Compound & Space group & Functional & Result \\
\hline
NaLi₄H₅ (sodium lithium hydride) & R-3m & DFT-r2SCAN & unit cell volume (hexagonal axes) 275.4 Å³; number of formula units Z 3 \\
Hg₃ZnSe₄ (mercury zinc selenide) & Amm2 & DFT-r2SCAN & unit cell volume 445.2 Å³; number of formula units Z 2; volume per atom 27.82 Å³ \\
tetragonal ETO & - & CHGNet 0.3.0 (machine-learned potential) & unit cell volume (20 atoms) 241.9 Å³; volume per atom 12.09 Å³ \\
CrLiGe₂O₆ & C2/c & r2SCAN+U & unit cell volume 446.0 Å³; number of formula units Z 4 \\
Ta₄Ir₃ intermetallic & P6/mmm & MACE-MPA-0 (machine-learned potential) & unit cell volume 116.8 Å³; number of atoms in the cell 7; volume per atom 16.68 Å³ \\
PdNi₂BiIn₆ intermetallic & Pm & DFT-r2SCAN & unit cell volume (Z = 1) 224.2 Å³ \\
Nb3TiRh2 & P4mm & DFT (LDA) & unit cell volume 94.03 Å³; number of atoms in the cell 6 \\
Rb₂CO₃ (rubidium carbonate) & P2₁/c & rev-vdW-DF2 & unit cell volume (Z = 4) 424.6 Å³ \\